Computed values

trigonal CoIrLaO<sub>6</sub> [P312, no. 149] | PBEsol | conventional cell volume (Z = 1) 112.8 Å³
hexagonal AuPd<sub>2</sub>Sc<sub>3</sub>Mg<sub>3</sub> [P-62m, no. 189] | r2SCAN | unit cell volume (9 atoms) 175.6 Å³ | volume per atom 19.51 Å³
orthorhombic Ni<sub>7</sub>Co [Cmmm, no. 65] | r2SCAN+rVV10 | conventional cell volume 167.8 Å³ | number of formula units Z 2
SrYPt2P2 [P-3m1] | r2SCAN | cell volume V 122.9 Å³ | number of atoms in the cell 6 | volume per atom 20.49 Å³
orthorhombic ThPd<sub>5</sub>AgLaS<sub>8</sub> [Pmmm, no. 47] | r2SCAN | conventional cell volume 631.0 Å³ | number of formula units Z 2 | volume per atom 19.72 Å³
MgSi2B12 [Pbam] | r2SCAN | unit-cell volume 564.6 Å³ | number of atoms in the cell 60 | volume per atom 9.410 Å³
monoclinic Sn<sub>2</sub>P<sub>3</sub>O<sub>10</sub> [Cm, no. 8] | r2SCAN | volume of the unit cell 390.5 Å³ | number of atoms in the cell 30 | volume per atom 13.02 Å³
hexagonal Y<sub>5</sub>Si<sub>3</sub> [P6<sub>3</sub>/mcm, no. 193] | r2SCAN+D4 | unit cell volume 393.0 Å³ | number of atoms in the cell 16
tetragonal Ni<sub>3</sub>Co<sub>2</sub>Si<sub>10</sub> [I4/mmm, no. 139] | WC | conventional cell volume 385.9 Å³ | number of formula units Z 2 | volume per atom 12.86 Å³
orthorhombic Nb<sub>2</sub>Hg<sub>2</sub>O<sub>7</sub> [Ima2, no. 46] | r2SCAN | volume of the unit cell (Z = 4) 578.6 Å³ | volume per atom 13.15 Å³
Y3GaC [Pm-3m] | PBEsol | cell volume (5 atoms) 111.1 Å³
rhombohedral Rh<sub>2</sub>Cr<sub>2</sub>C [R-3m, no. 166] | PBEsol | unit cell volume (hexagonal axes, 15 atoms) 164.8 Å³
monoclinic Ni<sub>6</sub>Co<sub>2</sub>MnFe<sub>3</sub> [Pm, no. 6] | PET-OMat-S (machine-learned potential) | unit cell volume (Z = 1) 134.6 Å³ | volume per atom 11.22 Å³
Ge2ZrO6 [Immm] | PBE | volume of the unit cell 186.7 Å³ | number of atoms in the cell 18
rhombohedral NbLi<sub>6</sub>RbO<sub>6</sub> [R-3m, no. 166] | r2SCAN | conventional cell volume (hexagonal axes) 425.9 Å³ | number of formula units Z 3
rhombohedral Al<sub>2</sub>S<sub>3</sub> [R-3, no. 148] | PBEsol | volume of the conventional unit cell (hexagonal axes) 523.8 Å³ | number of formula units Z 6